According to SCAN+rVV10, Cs2PdHg2Cl8 [C2/m] (remark: doubtful: it includes the strain energy of another functional's geometry) has a formation energy of -1.27 eV per atom.

According to r2SCAN meta-GGA, B substituting for C in MgZr3C2 [P63/mmc] (1 in 12) has a mean density of states in a window of roughly ±0.4 eV centred on E_F of 0.533 states/eV per atom.